DFT results

r2SCAN meta-GGA predicts that the 99Ru Mössbauer spectrum of ScRu6Ga5 [Immm] has a mean IS (vs. metallic Ru) of -0.53 mm/s.

r2SCAN meta-GGA gives the Mössbauer signal from 99Ru nuclei in Ru2Ti3 [P4/mmm] a mean IS (vs. metallic Ru) of 0.04 mm/s.